rev-vdW-DF2 run on InGe2Cl6F in P-6m2 finished: conventional cell volume (10 atoms) = 264.8 Å³
GGA-PBE run on MgZn3O4 in R-3m finished: conventional cell volume (hexagonal axes, 24 atoms) = 240.4 Å³
r²SCAN run on TiCrSi in #189 finished: conventional cell volume = 124.6 Å³, number of formula units Z = 3
r²SCAN run on NaCuNb2S4 in #186 finished: conventional cell volume = 274.7 Å³, number of formula units Z = 2
r²SCAN run on CaFe6Ga6 in #71 finished: conventional cell volume (26 atoms) = 374.7 Å³
SevenNet-l3i5 (machine-learned potential) run on CaHgPH in #186 finished: conventional cell volume (Z = 2) = 152.1 Å³
r²SCAN run on NbTaGe in #139 finished: conventional cell volume (12 atoms) = 207.6 Å³
AM05 run on Sr4ZnCdO6 in C2/m finished: conventional cell volume = 373.3 Å³, number of formula units Z = 2, volume per atom = 15.56 Å³
LAK run on WC-type niobium nitride finished: conventional cell volume = 22.30 Å³, number of atoms in the cell = 2, volume per atom = 11.15 Å³
MACE-MPA-0 (machine-learned potential) run on Zn2AuGaSe4 in #38 finished: conventional cell volume = 402.8 Å³, number of atoms in the cell = 16
r²SCAN run on CsRb3Pt2H4 in Amm2 finished: conventional cell volume = 482.6 Å³, number of atoms in the cell = 20
r2SCAN+rVV10 run on AgLuTe2 in #164 finished: conventional cell volume (Z = 1) = 109.8 Å³, volume per atom = 27.44 Å³